{"formula": "Ac4Ir3", "sg": "I-43d", "xc": "r2SCAN meta-GGA", "cell volume (28 atoms) [Å³]": 804.2}
{"formula": "SSe₃SnTi", "sg": "P3m1, no. 156", "xc": "PBE+D3(BJ)", "unit cell volume (6 atoms) [Å³]": 135.9}
{"formula": "Mo", "xc": "revPBE", "unit cell volume (2 atoms) [Å³]": 31.95}
{"formula": "GeO₄Ti", "sg": "Pmn2₁, no. 31", "xc": "GGA-PBEsol", "conventional cell volume (Z = 2) [Å³]": 118.8, "volume per atom [Å³]": 9.904}
{"formula": "BaGe₂O₇Zr", "sg": "Imma, no. 74", "xc": "SevenNet-l3i5+D3(BJ) (machine-learned potential)", "cell volume V (44 atoms) [Å³]": 526.9}
{"formula": "CdCsKSe₂", "sg": "P4̄m2, no. 115", "xc": "DFT-LDA", "conventional cell volume (Z = 1) [Å³]": 164.0, "volume per atom [Å³]": 32.81}
{"formula": "C₂NNb₃", "sg": "P3̄m1, no. 164", "xc": "r2SCAN meta-GGA", "unit cell volume [Å³]": 66.54, "number of formula units Z": 1}
{"formula": "Cs2AuSb", "sg": "Cmcm", "xc": "PET-OMat-S (machine-learned potential)", "unit cell volume (Z = 4) [Å³]": 700.7, "volume per atom [Å³]": 43.79}
{"formula": "CN₆Si₄Y₂", "sg": "P6₃, no. 173", "xc": "r2SCAN meta-GGA", "unit cell volume [Å³]": 305.8, "number of atoms in the cell": 26}
{"formula": "Cd₃₅HgSe₈Te₂₈", "sg": "P4̄m2, no. 115", "xc": "r2SCAN+rVV10", "conventional cell volume (Z = 1) [Å³]": 2372}
{"formula": "WRe2Ge", "sg": "Fm-3m", "xc": "r2SCAN meta-GGA", "volume of the conventional unit cell (16 atoms) [Å³]": 236.6}
{"formula": "Ba₂CuPt", "sg": "R3m, no. 160", "xc": "HSE06 hybrid DFT", "unit cell volume (hexagonal axes, 12 atoms) [Å³]": 454.3}
{"formula": "AlMgMnO₄", "sg": "Imma, no. 74", "xc": "r2SCAN+U", "cell volume V (Z = 4) [Å³]": 283.6}
{"formula": "C₅TaZr₄", "sg": "I4/m, no. 87", "xc": "GGA-PBEsol", "volume of the conventional unit cell (Z = 2) [Å³]": 246.0}
{"formula": "AgBaO₄P", "sg": "I4̄, no. 82", "xc": "SevenNet-0 (machine-learned potential)", "cell volume V (Z = 2) [Å³]": 278.1, "volume per atom [Å³]": 19.86}
{"formula": "AsCdGaTe", "sg": "R3m, no. 160", "xc": "r2SCAN meta-GGA", "cell volume V (hexagonal axes, Z = 3) [Å³]": 340.9}
{"formula": "GaMn", "sg": "Cmcm, no. 63", "xc": "PET-OMat-S (machine-learned potential)", "unit cell volume (Z = 4) [Å³]": 113.2}
{"formula": "LiPSr", "sg": "Cmcm, no. 63", "xc": "PET-OMAD-S (machine-learned potential)", "volume of the unit cell (Z = 4) [Å³]": 258.2, "volume per atom [Å³]": 21.52}
{"formula": "YZn₂", "sg": "Fd3̄m, no. 227", "xc": "MS2", "cell volume [Å³]": 444.7, "number of atoms in the cell": 24, "volume per atom [Å³]": 18.53}
{"formula": "C₄H₁₂Br₆O₄Ta₂", "sg": "P1̄, no. 2", "xc": "HSE06+D3(BJ)", "volume of the conventional unit cell (28 atoms) [Å³]": 405.4, "volume per atom [Å³]": 14.48}
{"formula": "Na₄O₇P₂", "sg": "Cm, no. 8", "xc": "r2SCAN meta-GGA", "volume of the conventional unit cell [Å³]": 338.0, "number of formula units Z": 2}
{"formula": "BiBrCa₄Te₂", "sg": "I4/mmm, no. 139", "xc": "HSEsol", "cell volume [Å³]": 500.9, "number of formula units Z": 2, "volume per atom [Å³]": 31.31}
{"formula": "Li₂Se₃Sn₂", "sg": "C2/m, no. 12", "xc": "GGA-PBEsol", "volume of the unit cell (Z = 2) [Å³]": 326.7, "volume per atom [Å³]": 23.33}
{"formula": "Ga₂P₂Th₃", "sg": "R3̄m, no. 166", "xc": "r2SCAN meta-GGA", "cell volume V (hexagonal axes) [Å³]": 504.6, "number of atoms in the cell": 21}